NaAu2 (Fd-3m), (110) surface, ending in NaAu over Au | DFT-r2SCAN | work function: 3.20 eV
CeCr2IO8 (Cmmm) | DFT-r2SCAN | formation energy: -1.84 eV per atom
cubic intermetallic TaNbMoFe (#216) | DFT-r2SCAN | unscreened plasma energy of free electrons: 4.09 eV | lowest plasmon: 15.35 eV | sunlight absorbed by an opaque piece: 36 % | daylight through a 10 nm film: 10 % | mean interband ε2 from 800 to 2500 nm: 51
BaTiOF4 (Pbcm) | DFT-HSE06 | electronic permittivity: 2.81 | lowest optical vibration at Γ: 41 cm⁻¹ | highest vibration at Γ, with the longitudinal shift: 876 cm⁻¹
ScPt2In2 (Pmmn) | DFT-r2SCAN | bulk modulus: 119 GPa
amorphous ZrSiO4, Cl on O's site | DFT-HSE06 (remark: this method failed its lab check; a learned potential made the glass; the carrier often lies away from the defect) | standard deviation over sites of the transition level above valence band (+1/-1): 0.38 eV
Y3CoAu (C2/m) | DFT-r2SCAN | sizes of spin moments (with spin-orbit coupling, Co): 0.96 μB
tetragonal ordered InP$_{0.6}$Sb$_{0.4}$ (#119) | DFT-r2SCAN | formation energy: -0.28 eV per atom
MgAgIn (I4mm) | DFT-r2SCAN | electrons per atom (filled shells, Ag 4d): 9.8 | band centre from the Fermi level (filled shells, Ag 4d): -5.55 eV | electrons per atom (filled shells, In 5s): 1.5 | band centre from the Fermi level (filled shells, In 5s): -5.84 eV | electrons per atom (filled shells, In 5p): 2.9 | band centre from the Fermi level (filled shells, In 5p): -3.11 eV
BaSr2MgSi2O8 (P-3m1), on the lattice of BaCa2MgSi2O8 | DFT-PBEsol | lowest optical phonon at the zone centre (negative if imaginary): 67.62 cm⁻¹
orthorhombic intermetallic La$_{5}$In$_{2}$Ga (#55) | DFT-r2SCAN | states at the Fermi level: 0.67 per eV per atom
NiAl/AlGaAs$_{2}$(110) metal-semiconductor junction | r²SCAN with HSE06 band edges (remark: this method failed a lab check: a barrier's change between two contacts on one III–V crystal; this method failed a lab check: a barrier's change between two nitrides or other such compounds on Si or Ge) | electron barrier: 0.70 eV | hole barrier: 1.04 eV
hexagonal vanadium sulfide VS (#194) | DFT-HSE06 | calculated band gap: 2.67 eV
tetragonal barium cobalt vanadium oxide BaCo$_{2}$V$_{2}$O$_{8}$ (#142), calculated at 300 K | r²SCAN+U | lattice thermal conductivity: 2.6 W/(m K) | isotopically pure lattice thermal conductivity: 2.6 W/(m K) | lattice thermal conductivity in 100 nm grains: 2.1 W/(m K) | lattice thermal diffusivity: 1.0 mm²/s | isochoric heat capacity: 2.51 MJ/(m³ K) | heat capacity weighted anharmonic linewidth percent of frequency: 2.2
rhombohedral ordered In$_{0.5}$Al$_{0.5}$O (#166) | DFT-r2SCAN | density: 6.16 g/cm³ | energy above competing phases: 66 meV/atom | cohesive energy: 5.31 eV/atom | states at Fermi level: 0.00 per eV per atom
cubic ordered RbMg$_{0.5}$Cd$_{0.5}$F$_{3}$ (#225), (001)-plane biaxial strain: +1.5% | DFT-HSE06 | calculated smallest direct gap: 7.256 eV